{"formula": "CuGaSnS4", "sg": "No. 82", "xc": "DFT-HSE06", "total magnetic moment [μB per formula unit]": 0.00}
{"formula": "MnVO(AsO4)", "sg": "No. 15", "xc": "DFT-r2SCAN", "total magnetic moment per formula unit [μB]": 0.00}
{"formula": "CrB-type CaSi", "sg": "Cmcm", "xc": "r2SCAN+rVV10", "net magnetic moment [μB per formula unit]": 0.00}
{"formula": "rutile-type osmium dioxide", "xc": "DFT-HSE06", "magnetic moment [μB/formula unit]": 0.00}
{"formula": "InMoN2", "sg": "P-3m1", "xc": "r2SCAN+rVV10", "magnetic moment [μB per formula unit]": 0.00}
{"formula": "V6Sn2C", "sg": "No. 189", "xc": "DFT-r2SCAN", "total magnetic moment [μB/formula unit]": 0.00}
{"formula": "Fe3AlGe2", "sg": "Cmmm", "xc": "DFT-HSE06", "remark": "another spin order may be lower", "total spin moment per formula unit [μB]": 7.14}
{"formula": "RbCoOBr2", "sg": "Pbcm", "xc": "r2SCAN+rVV10", "total magnetic moment per formula unit [μB]": 0.00}
{"formula": "HfTiVN3", "sg": "C2", "xc": "DFT-PBE", "remark": "another spin order may be lower", "magnetic moment [μB/formula unit]": 1.09}
{"formula": "Ag2Cr3TaO8", "sg": "No. 186", "xc": "PBE+U", "remark": "another spin order may be lower", "total spin moment [μB per formula unit]": 9.00}
{"formula": "BaCaZn", "sg": "Cmcm", "xc": "DFT-r2SCAN", "total magnetic moment [μB/formula unit]": 0.00}
{"formula": "BaBiO2Cl", "sg": "No. 63", "xc": "r2SCAN+rVV10", "total spin moment [μB/formula unit]": 0.00}
{"formula": "UAsS", "sg": "No. 129", "xc": "DFT-r2SCAN", "total magnetic moment [μB/formula unit]": 2.7}
{"formula": "NaCaLuF6", "sg": "No. 143", "xc": "HSEsol", "total spin moment [μB per formula unit]": 0.00}
{"formula": "KTlAgCl6", "sg": "No. 5", "xc": "r2SCAN+rVV10", "total magnetic moment per formula unit [μB]": 0.00}
{"formula": "Li3LuF6", "sg": "No. 149", "xc": "r2SCAN+rVV10", "total spin moment [μB per formula unit]": 0.00}